The (130) facet of orthorhombic ordered Ba0.75Sr0.25O (#65) (terminated by half a plane of Ba, with O beneath) was studied in r²SCAN, where its E_surf equals 0.7 J m-2.
The (101) facet of α-YSF (S-terminated, with F beneath) was studied in r²SCAN, where its E_surf equals 1.1 J m-2.
Within r²SCAN, Sr2Pt3Al9 (Cmcm) is found to have a lightness (L*) of 78, an a* of -2, a CIELAB b* of -1 and a chroma (C*ab) of 2.
monoclinic La2Co2In2C (#12) was studied in r²SCAN, where its worst-axis resistivity scaling figure of merit ρ0 × λ equals 39.0 ×10⁻¹⁶ Ω m².
Within GGA-PBEsol, TaPt5 (P-62m) is found to have an atomic volume of 15 Å³ per atom.
Within r²SCAN, monoclinic Ag3In2Sn2 (#12) is found to have a R at λ = 450 nm of 70 %, a R at λ = 550 nm of 73 %, a R at λ = 633 nm of 75 % and a R at λ = 650 nm of 76 %.
MnP-type ZrTe (#62) (temperature: 300 K) was studied in r²SCAN, where its frequency at 50% cumulative lattice thermal conductivity equals 63 cm⁻¹ and its frequency at 90% cumulative lattice thermal conductivity equals 125 cm⁻¹.
tetragonal Cr2NiIr (#123) was studied in r²SCAN, where its antiferromagnetic transition temperature equals 1550 K, its molecular-field ordering temperature equals 2160 K, its asymptotic Curie temperature equals -1860 K, its width of the magnon spectrum equals 572 meV and its max. magnon speed equals 130 km/s.
Within r²SCAN+rVV10, BaAg2GeSeS3 (P1) is found to have a conduction-band density-of-states effective mass of 0.35 m0, a NC (300 K) of 5.1e+18 cm⁻³, a gap to the next-higher conduction band of 1.50 eV, an effective mass of holes of 0.46 m0, a hole density-of-states effective mass of 0.47 m0 and an effective valence band density of states (300 K) of 8e+18 cm⁻³.
C20H18F4N2NiO6 (P-1) was studied in r²SCAN+rVV10, where its computed direct band gap equals 3.12 eV.
monoclinic RbNaI2O6 (#6) was studied in GGA-PBEsol, where its atomic volume equals 18 Å³ per atom.
Within r²SCAN, a randomly mixed alloy of Dy0.5Sc0.5AlO3 (#62) is found to have an atomic volume of 10 Å³ per atom.
Within HSE, the point defect Cd_Ag in monoclinic AgCdInSe3 (#8) is found to have a trap level Et − Ev (+1/0) of 0.73 eV and a trap depth Ec − Et (+1/0) of 0.01 eV.
tetragonal TaCo3 (#139) was studied in r²SCAN, where its σ_abs/V for a small spherical nanoparticle in water at λ = 400–700 nm equals 7.3 μm²/μm³ and its σ_abs/V for a small spherical nanoparticle in water at λ = 700–1350 nm equals 3.3 μm²/μm³.
Within RPA@r²SCAN, GaTaO4 (Cmmm) is found to have an enthalpy of formation of -2.6 eV/atom.
Within r²SCAN, hexagonal MoCuP2 (#194) is found to have a minimum copper–phosphorus bond distance d_min of 2.42 Å and a minimum molybdenum–phosphorus bond distance d_min of 2.45 Å.
Within r²SCAN+rVV10, CdC4N2H4Cl2 (C2/m) is found to have a hole density-of-states effective mass of 2.9 m0, an effective valence band density of states (300 K) of 1.2e+20 cm⁻³ and a splitting of the top two valence bands of 0.13 eV.
monoclinic Rb2CaZn2Se3S (#8) was studied in HSE, where its shear modulus (VRH average) equals 15.79 GPa, its isotropic Young's modulus in the Voigt–Reuss–Hill (VRH) scheme equals 39.39 GPa, its ΔE_mix vs. C2/m Rb2CaZn2Se4 and C2/m Rb2CaZn2S4 equals 9.521 meV per atom, its ν (Hill average) equals 0.248, its polycrystalline longitudinal sound velocity equals 3.413 km/s and its aggregate shear-wave velocity VS equals 1.976 km/s.
Within r²SCAN+U, triclinic V6O7F5 (#1) is found to have an energy above the ground-state hull of 28 meV per atom and a density of 4.41 g cm⁻³.
Within r²SCAN+rVV10, Ga3AlSb4 (P-43m) (at 600 K) is found to have a median heat-carrier MFP of 380 nm, a median velocity of the phonons responsible for heat conduction of 2.4 km/s and a thermal-conductivity-weighted median phonon lifetime of 170 ps.
tetragonal RhPd4 (#87) was studied in r²SCAN, with independent particles, where its imaginary refractive index k of the film at 365 nm equals 3.14 and its 365 nm refractive index (RI) of the film equals 1.33.
triclinic Sr5Pu5O18 (#2) was studied in r²SCAN+U, where its atomic volume equals 15 Å³ per atom.
Within r²SCAN, trigonal Mo2CrRuN4 (#156) (P3m1 configuration, 4% heteroatomic pairs) is found to have a density of 8.682 g cm⁻³, an average nearest-neighbor distance of 2.073 Å, an a of 2.833 Å and a c of 22.07 Å.
Within anisotropic Eliashberg theory in r²SCAN, hexagonal Zr3Nb2Os3 (#193) is found to have a superconducting transition temperature from anisotropic Eliashberg theory with the r2SCAN functional of 3.5 K.
Within r²SCAN+rVV10, tetragonal RbPbIBr2 (#127) is found to have a mean net atomic charge of Rb from Bader analysis of 0.88 e, a mean net atomic charge of Pb from Bader analysis of 1.14 e, a mean net atomic charge of I from Bader analysis of -0.64 e and a mean net atomic charge of Br from Bader analysis of -0.69 e.
monoclinic C18H8N4Te2 (#12) (-2% (001) biaxial strain) was studied in r²SCAN+D3(BJ), where its atomic volume equals 11 Å³ per atom.
tetragonal ReGaSi (#107) was studied in r²SCAN, where its magnetization M equals 0.0 Bohr magnetons per atom.
Within optB86b-vdW, hexagonal Ce3Ga3Ge2O10S3 (#190) is found to have an enthalpy of formation of -2.2 eV/atom.
ε-HfH2 (I4/mmm) was studied in PBEsol + SOC, where its median phonon energy weighted by contribution to the resistivity at 77 K equals 11 meV.
Gd3RhAl3Ge2 (P-62m) was studied in r²SCAN, where its partial DOS of Gd 5d states at EF per eV and Gd atom equals 0.49, its partial DOS of Gd 4f states at EF per eV and Gd atom equals 0.017, its partial DOS of Rh 4d states at EF per eV and Rh atom equals 0.28, its partial DOS of Al 3p states at EF per eV and Al atom equals 0.15, its partial DOS of Ge 4s states at EF per eV and Ge atom equals 0.012 and its partial DOS of Ge 4p states at EF per eV and Ge atom equals 0.079.
monoclinic HfSe3 (#11) (-1.5% (001) biaxial strain) was studied in rVV10, where its atomic volume equals 24 Å³ per atom.
Within r²SCAN+rVV10, monoclinic C13H17BrO5S (#4) is found to have a S 3p orbital occupancy per atom of 1.5, a DOS-weighted average of E − E_VBM over occupied S 3p states of -6.87 eV, a Br 4p orbital occupancy per atom of 5.2 and a DOS-weighted average of E − E_VBM over occupied Br 4p states of -0.84 eV.